| Compound | Symmetry | Theory | Result |
|---|---|---|---|
| MgPd3Au2 | P-3m1 | HSEsol | unit cell volume (Z = 1) 93.47 Å³ |
| rutile HfO2 | P4_2/mnm, #136 | DFT (PBE) | volume of the unit cell 75.13 Å³; number of formula units Z 2 |
| InGa | R-3m, #166 | DFT (LDA) | unit-cell volume (hexagonal axes) 129.6 Å³; number of formula units Z 3 |
| TaMoCrC | P4/nmm, #129 | DFT (r2SCAN) | cell volume 409.9 Å³; number of formula units Z 8 |
| K2NaLaF6 | P4/mcc, #124 | hybrid DFT (HSE06) | conventional cell volume (Z = 2) 368.7 Å³ |
| Mo4TaN4 | I4/m, #87 | r2SCAN+SOC | unit cell volume 195.1 Å³; number of atoms in the cell 18 |
| Sb2O3 | R-3c, #167 | DFT (r2SCAN) | cell volume V (hexagonal axes, Z = 6) 670.5 Å³; volume per atom 22.35 Å³ |
| Sc2InBN4 | Cmmm, #65 | PET-OMat-S (machine-learned potential) | cell volume 174.0 Å³; number of atoms in the cell 16 |